Computed values

When rock-salt indium antimonide (Fm-3m, No. 225) is calculated with r2SCAN+SOC, the conventional cell volume (8 atoms) is 226.2 Å³.
When Nb3RuTa2 (Cmmm, No. 65) is calculated with r²SCAN, the conventional cell volume is 411.8 Å³, the number of atoms in the cell is 24 and the volume per atom is 17.16 Å³.